r²SCAN+rVV10 gives melt-quenched amorphous Zn0.36Sn0.3Ga0.29In0.05O1.47 (remark: a learned potential made the glass) a density of 5.99 g/cm³. a learned potential gives amorphous Mg55Si32Al13 oxide a density of 2.751 g/cm³, a number density of 82.291 atoms/nm³ and a mean coordination of the cations of 4.489. r²SCAN+rVV10 predicts that Na4B3H12Br (space group P2/c, #13) has a density of 1.73 g/cm³, an energy above competing phases of 1 meV/atom and a cohesive energy of 3.18 eV/atom. r2SCAN predicts that In4WO5 (space group P21/c) has a density of 7.00 g/cm³, an energy above competing phases of 37 meV/atom, a cohesive energy of 4.70 eV/atom and a states at Fermi level of 0.12 per eV per atom. r2SCAN predicts that In4Au3 (space group R-3m, #166) has a density of 10.93 g/cm³, a mean distance to the nearest neighbour of 2.814 Å, a lattice constant a of 4.516 Å, a lattice constant c of 27.11 Å and a mean distance from the Au site to its first shell of neighbours of 3.227 Å. r2SCAN predicts that Ba2Mg4Ge3 (space group P-62m) has a density of 4.19 g/cm³, an energy above competing phases of 7 meV/atom and a cohesive energy of 3.05 eV/atom. r²SCAN+rVV10 predicts that melt-quenched amorphous Ge19S38Te43 (remark: a learned potential made the glass; the alloy has partly unmixed) has a density of 4.28 g/cm³. r2SCAN predicts that SiN2 (space group Pa-3, #205) (+1% axial strain in the [110] direction) has a density of 4.223 g/cm³, a mean distance to the nearest neighbour of 1.613 Å, a shortest distance from Si to its first shell of neighbours of 1.890 Å, a longest distance from Si to its first shell of neighbours of 1.906 Å and a mean transverse strain of -0.100 %.